Formula & Space group & Theory & K$_0$ [GPa] \\
\hline
monoclinic K$_2$UTeO$_7$ & P2$_1$/c & r²SCAN & 52 \\
CsGaSe3 & P21/c & r2SCAN+rVV10 & 15 \\